DFT results

## CaAg4P2 (space group R-3m)
MACE-MPA-0 (machine-learned potential) results
unit cell volume (hexagonal axes): 401.3 Å³
number of atoms in the cell: 21
volume per atom: 19.11 Å³